First-principles data

AlInAs2 (100) [zincblende (110)]/BaPdS2 (110) was studied in r²SCAN+rVV10 with HSE06 band edges, where its valence band offset Ev(AlInAs2) − Ev(BaPdS2) equals 0.63 eV and its conduction band offset Ec(AlInAs2) − Ec(BaPdS2) equals 0.83 eV.
Within r²SCAN+rVV10 with HSE06 band edges, TiO2 (112) [I41/amd]/SrSb2O6 (10-12), coincidence cell 3 is found to have a valence band offset Ev(TiO2) − Ev(SrSb2O6) of 1.01 eV and a conduction band offset Ec(TiO2) − Ec(SrSb2O6) of -0.255 eV.